DFT (PBEsol) predicts that Sr2Nb2O7 (space group Cmcm) has a unit cell volume of 608.9 Å³, a number of formula units Z of 4 and a volume per atom of 13.84 Å³. DFT (PBEsol) gives hexagonal CoAg (space group No. 194) a unit-cell volume (Z = 2) of 54.88 Å³. DFT (PBEsol) predicts that orthorhombic Y$_{3}$MgAl (space group No. 63) has a unit cell volume (20 atoms) of 518.6 Å³. BLYP gives CsLiAg2Br4 (space group I222) a unit-cell volume of 561.4 Å³, a number of formula units Z of 2 and a volume per atom of 35.09 Å³. DFT (PBE) gives EuZnSiS4 (space group Ama2) a unit cell volume of 640.6 Å³ and a number of formula units Z of 4. r2SCAN meta-GGA gives Ni2 Sn1 Tm1 (space group Pnma) a volume of the conventional unit cell (Z = 4) of 281.0 Å³. HSEsol predicts that orthorhombic MoPt (space group No. 51) has a volume of the conventional unit cell of 58.48 Å³, a number of atoms in the cell of 4 and a volume per atom of 14.62 Å³. DFT-LDA predicts that trigonal MgZn$_{2}$S$_{3}$ (space group No. 156) has a unit cell volume of 117.5 Å³, a number of atoms in the cell of 6 and a volume per atom of 19.58 Å³. SCAN predicts that tetragonal Cd$_{2}$TeS (space group No. 115) has a unit-cell volume of 119.2 Å³ and a number of formula units Z of 1. r2SCAN+rVV10 predicts that orthorhombic HfZr$_{2}$Co (space group No. 36) has a unit cell volume (16 atoms) of 309.7 Å³. DFT (PBEsol) gives monoclinic Ru$_{3}$ZrN$_{4}$ (space group No. 12) a cell volume V of 159.8 Å³ and a number of formula units Z of 2. DFT (PBEsol) predicts that SmOs2 (space group P63/mmc) has a cell volume V (Z = 4) of 213.3 Å³. DFT (PBE) predicts that MnPtSe2 (space group P-3m1) has a volume of the conventional unit cell of 74.80 Å³, a number of atoms in the cell of 4 and a volume per atom of 18.70 Å³. PET-MAD-S 1.6 (machine-learned potential) gives monoclinic ZrReSn$_{2}$S$_{8}$ (space group No. 12) a unit cell volume (Z = 2) of 555.4 Å³. r2SCAN+rVV10 predicts that rhombohedral FeVO$_{3}$ (space group No. 161) has a cell volume (hexagonal axes) of 296.1 Å³ and a number of formula units Z of 6. r2SCAN+rVV10 predicts that orthorhombic MoTeS (space group No. 58) has a unit-cell volume of 260.8 Å³, a number of formula units Z of 4 and a volume per atom of 21.73 Å³. DFT (PBEsol) gives monoclinic Ca$_{3}$In$_{2}$As$_{4}$ (space group No. 12) a unit cell volume (Z = 2) of 488.8 Å³. r2SCAN+D3(BJ)-ATM gives tetragonal Na$_{3}$TaSe$_{4}$ (space group No. 121) a cell volume V (16 atoms) of 502.2 Å³. DFT (PBE) gives hexagonal SiGe (space group No. 194) a unit cell volume of 73.89 Å³, a number of formula units Z of 2 and a volume per atom of 18.47 Å³. DFT-LDA predicts that tetragonal Ti$_{2}$SiGeO$_{8}$ (space group No. 119) has a unit cell volume (24 atoms) of 236.9 Å³. r2SCAN+rVV10 gives beta-AgI (space group P63mc) a volume of the unit cell (4 atoms) of 138.4 Å³. DFT (PBEsol) predicts that orthorhombic CsCaBr$_{2}$Cl (space group No. 65) has a volume of the unit cell of 676.3 Å³ and a number of formula units Z of 4. PBE+D3(BJ) gives AsP (space group C2) a cell volume V (Z = 12) of 469.4 Å³ and a volume per atom of 19.56 Å³. r2SCAN+D3(BJ)-ATM predicts that Mg3RhCu2 (space group P-3m1) has a volume of the conventional unit cell of 88.65 Å³ and a number of formula units Z of 1.